r2SCAN+rVV10 gives the Pd (001)–InTaO4 (−111) (wolframite type) interface (remark: this method failed a lab check: a work of adhesion's change between two substrates) a separation work of 1.29 J/m², an interfacial work of adhesion (bounded above by 2γ of the metal) of 1.29 J/m² and an angle of contact of 113 deg.
optB88-vdW gives Ga4N2PAs (space group #121) a lowest optical phonon frequency at Γ (imaginary shown as negative) of 118.7 cm^-1.
hybrid DFT (HSE06) gives scandium(III) selenide (space group #163) an ε_∞ of 7.46, a refractive index n of 2.73, a birefringence Δn of 0.102, a R (below E_g) of 0.215 and a clamped-ion polarisability of 20.1 Å³ per formula unit.
DFT (r2SCAN) gives Na6LiAl3Ge2O12 (space group Pc) a decomposition energy ΔE_d (compound minus competing phases) of 31 meV atom⁻¹ and an energy of cohesion of 4.90 eV atom⁻¹.